Simulation summary

DFT (r2SCAN) run on hexagonal AlFeTb₃S₇ in #173 finished: unit cell volume = 494.2 Å³, number of formula units Z = 2
PET-OMAD-S+D3(BJ) (machine-learned potential) run on cubic ordered Hf₀.₅Ti₀.₅O₂ in #216 finished: unit-cell volume = 637.6 Å³, number of atoms in the cell = 24
PET-MAD-S 1.6 (machine-learned potential) run on monoclinic AlBN₂ in #8 finished: volume of the unit cell = 71.43 Å³, number of atoms in the cell = 8
rVV10 run on SrZn2As2 in P-3m1 finished: unit-cell volume = 116.3 Å³, number of atoms in the cell = 5, volume per atom = 23.27 Å³
r²SCAN+U run on orthorhombic PdCu₃O₄ in #47 finished: unit cell volume (Z = 1) = 90.16 Å³
DFT (r2SCAN) run on tetragonal NbMg₂N₃ in #131 finished: cell volume (12 atoms) = 193.8 Å³
SevenNet-0+D3(BJ) (machine-learned potential) run on monoclinic Zn₅HgS₄Se₂ in #8 finished: cell volume = 515.9 Å³, number of formula units Z = 2
r²SCAN+rVV10 run on triclinic C₁₅H₁₉ClN₂Pd in #2 finished: volume of the unit cell (Z = 2) = 717.4 Å³
DFT (r2SCAN) run on cubic ZnAuNb₃ in #198 finished: unit cell volume (20 atoms) = 338.2 Å³, volume per atom = 16.91 Å³
DFT (r2SCAN) run on monoclinic Sc₂LiO₃ in #12 finished: volume of the conventional unit cell = 247.0 Å³, number of formula units Z = 4, volume per atom = 10.29 Å³
r²SCAN+rVV10 run on Mg2In2SeS4 in P-3m1 finished: conventional cell volume (Z = 1) = 206.3 Å³
DFT (r2SCAN) run on tetragonal Sn₅AgCa₂ in #121 finished: conventional cell volume (16 atoms) = 417.9 Å³, volume per atom = 26.12 Å³
PET-OMat-S (machine-learned potential) run on rhombohedral ZnSrSeTe in #160 finished: volume of the conventional unit cell (hexagonal axes, Z = 3) = 337.4 Å³
DFT (r2SCAN) run on tetragonal GaCaSr₃ in #136 finished: unit-cell volume = 864.4 Å³, number of formula units Z = 4
DFT (r2SCAN) run on BaCaHg2 in Fm-3m finished: unit cell volume (16 atoms) = 506.9 Å³
SevenNet-l3i5+D3(BJ) (machine-learned potential) run on rhombohedral ScRbO₂ in #166 finished: volume of the unit cell (hexagonal axes) = 176.1 Å³, number of atoms in the cell = 12, volume per atom = 14.67 Å³